r2SCAN+rVV10 run on LaAcAs2 in R-3m finished: electron DOS effective mass = 0.51 mₑ, effective density of states in the conduction band at room temperature = 9.2e+18 cm⁻³, energy distance from the lowest conduction band to the next = 2.42 eV, effective mass of holes = 0.36 mₑ, effective hole mass for density of states calculations = 0.89 mₑ, effective density of states at the valence band edge at room temperature = 2.1e+19 cm⁻³
r2SCAN+U run on Na3Li3CoCl8 in No. 166 finished: electron DOS effective mass = 19 mₑ, effective density of states in the conduction band at room temperature = 2.1e+21 cm⁻³, energy offset of the next same-spin conduction band = 0.60 eV, effective mass of holes = 3.0 mₑ, effective hole mass for density of states calculations = 3.9 mₑ, effective density of states at the valence band edge at room temperature = 1.9e+20 cm⁻³
r2SCAN+rVV10 run on SrAg2GeSe4 in No. 23 finished: electron DOS effective mass = 0.47 mₑ, effective density of states in the conduction band at room temperature = 8.2e+18 cm⁻³, energy distance from the lowest conduction band to the next = 1.50 eV, effective mass of holes = 0.36 mₑ, effective hole mass for density of states calculations = 0.37 mₑ, effective density of states at the valence band edge at room temperature = 5.7e+18 cm⁻³
r2SCAN+rVV10 run on KAg2Zn2Cl7 in No. 155 finished: electron DOS effective mass = 0.49 mₑ, effective density of states in the conduction band at room temperature = 8.7e+18 cm⁻³, energy distance from the lowest conduction band to the next = 0.84 eV, effective mass of holes = 2.3 mₑ, effective hole mass for density of states calculations = 6.6 mₑ, effective density of states at the valence band edge at room temperature = 4.3e+20 cm⁻³